With DFT-r2SCAN, we obtain for hexagonal BFe<sub>6</sub>Ga<sub>2</sub> (space group P-62m, hexagonal) a magnetic moment of 1.67 μB per atom.
With DFT-r2SCAN, we obtain for tetragonal BaCo<sub>2</sub>Sn<sub>2</sub> (space group I4/mmm, tetragonal) a magnetic moment of 0.26 μB per atom.
Calculations on trigonal C<sub>2</sub>CdTi<sub>3</sub> (space group P-3m1, trigonal) with DFT-r2SCAN yield a magnetic moment of 0.00 μB per atom.
With DFT-r2SCAN, we obtain for orthorhombic AlMn<sub>4</sub>Zr<sub>5</sub> (space group Pmmm, orthorhombic) a magnetic moment of 0.00 μB per atom.
With r2SCAN+U+rVV10, we obtain for orthorhombic Cl<sub>12</sub>Cu<sub>3</sub>PuRb<sub>4</sub> (space group Fmmm, orthorhombic) a magnetic moment of 0.15 μB per atom.
Calculations on A15 iron (space group Pm-3n, cubic) with DFT-PBEsol yield a magnetic moment of 2.04 μB per atom. In the lab, Fe (bcc α) shows a saturation moment per atom of 2.2 μB.
Calculations on tetragonal MnO<sub>10</sub>Si<sub>4</sub>Zn (space group P4/ncc, tetragonal) with r2SCAN+U yield a magnetic moment of 0.00 μB per atom.
Calculations on triclinic CdMn<sub>2</sub>O<sub>14</sub>P<sub>4</sub> (space group P-1, triclinic) with r2SCAN+U yield a magnetic moment of 0.00 μB per atom.